According to HSE06 with spin-orbit coupling, monoclinic TlGeBr2Cl [No. 8] has a VBM Rashba splitting coefficient calculated with HSE06 of 0.21 eV Å, an overall proportion of CBM spin polarization along one axis from HSE06 of 85 %, a HSE06+SOC band gap indirectness (E_dir − Eg) of 0.00 eV, a HSE06 overall share of valence-band-edge spins along a single axis of 52 % and a HSE06 VBM valley splitting of 0.000 meV.

According to HSE06 with spin-orbit coupling, 4H-PbI2 has a VBM Rashba splitting coefficient calculated with HSE06 of 0.08 eV Å, an overall proportion of CBM spin polarization along one axis from HSE06 of 50 %, a HSE06+SOC band gap indirectness (E_dir − Eg) of 0.00 eV, a HSE06 overall share of valence-band-edge spins along a single axis of 50 % and a HSE06 VBM valley splitting of 0.000 meV.